| Compound | Space group | Functional | Computed least direct gap [eV] | Quasiparticle weight at valence top | Quasiparticle weight at conduction bottom | Computed band gap with spin-orbit coupling [eV] | Computed least direct gap with spin-orbit coupling [eV] |
|---|---|---|---|---|---|---|---|
| rhombohedral Ca2Pt3O8 | R-3m | GW (G0W0 from r²SCAN) | 3.20 | 0.75 | 0.77 | 3.12 | 3.25 |